First-principles data

cubic (NH4)2NaGaF6 [Fm-3m, No. 225] was studied in r2SCAN meta-GGA, where its magnetization M equals 0.00 μB/atom. triclinic MgGa2Te2Se2 [P1, No. 1] (wavelength: 2090) was studied in crystal optics for second-harmonic generation (r2SCAN+rVV10's bands, shifted to HSE06's gap), where its refractive-index anisotropy at 2090 nm equals 0.117 and its shortest phase-matched second-harmonic wavelength equals 701 nm.